Computed values

At the DFT (r2SCAN) level, MgPtTaO6 (space group P42nm) shows a constant-volume heat capacity (Cv, 50 K) of 22.5 J/(mol K), a constant-volume heat capacity (Cv, 100 K) of 62.1 J/(mol K), a constant-volume heat capacity (Cv, 200 K) of 129.6 J/(mol K), a constant-volume heat capacity (Cv, 298 K) of 168.3 J/(mol K), a constant-volume heat capacity (Cv, 600 K) of 207.0 J/(mol K) and a constant-volume heat capacity (Cv, 1000 K) of 217.8 J/(mol K).